{"compound": "K2NaLiO2", "space_group": "Ibam", "method": "DFT-r2SCAN", "volume of the conventional unit cell (24 atoms) [Å³]": 349.9, "volume per atom [Å³]": 14.58}
{"compound": "K2PdP2", "space_group": "Cmcm", "method": "HSEsol", "unit cell volume (20 atoms) [Å³]": 515.2, "volume per atom [Å³]": 25.76}